First-principles data

[DFT (PBEsol)] Cu₃Mo₄O₁₂ in Im3̄, No. 204: density = 6.27 g/cm³, states at Fermi level = 0.29 per eV per atom
[r²SCAN+rVV10] TlLaSe2 in R-3m: density = 6.57 g/cm³, energy above competing phases = -4 meV/atom, cohesive energy = 4.64 eV/atom
[DFT (r2SCAN)] CaPt₂B in P6₂22, No. 180: density = 11.26 g/cm³, energy above competing phases = -9 meV/atom, cohesive energy = 5.78 eV/atom, states at Fermi level = 0.41 per eV per atom
[DFT (r2SCAN)] YRh₂In in Fm3̄m, No. 225: density = 9.47 g/cm³, energy above competing phases = -44 meV/atom, cohesive energy = 5.16 eV/atom, states at Fermi level = 0.25 per eV per atom
[r²SCAN+U] NaFeO₂ in P2₁/c, No. 14: density = 3.41 g/cm³, energy above competing phases = 39 meV/atom [experiment: NaFeO2 (phase not stated): density 4.05 g/cm³]
[DFT (r2SCAN)] Ti2CuZn in Fm-3m: density = 6.24 g/cm³, energy above competing phases = 59 meV/atom, cohesive energy = 3.82 eV/atom, states at Fermi level = 0.77 per eV per atom
[r²SCAN+rVV10] Ba₂Sb₂P₅Br in P2₁/m, No. 11: density = 4.28 g/cm³, cohesive energy = 3.70 eV/atom
[DFT (r2SCAN)] Na₃ScO₂(N₃)₂ in C2/m, No. 12: density = 2.63 g/cm³, energy above competing phases = 36 meV/atom, cohesive energy = 4.56 eV/atom